DFT results

According to r2SCAN+rVV10, Rb2CeSnS4 (space group P2/m) has a cell volume per atom of 28.4 Å³ per atom.

According to r2SCAN shifted to the HSE06 gap, RaGeF6 (space group R-3) has a direct absorption onset at α = 1 μm⁻¹ of 8.93 eV, a calculated absorption onset relative to the band gap of 0.41 eV, a direct absorption onset at α = 10 μm⁻¹ of 9.46 eV, a direct absorption coefficient at 589 nm of 0.00 per μm and a η_max of an ideal 0.5 μm thick solar cell (direct transitions only) of 0.0 %.